According to r2SCAN+rVV10, Ni<sub>5</sub>TaPoSe (010) (space group Cmmm) (ISPIN = 1) has a surface energy of 0.28 J/m2.

At the DFT (r2SCAN) level, amorphous Al<sub>29.6</sub>Lu<sub>10.4</sub>O<sub>60</sub> (remark: a learned potential made the glass) shows a static dielectric constant of 10.647.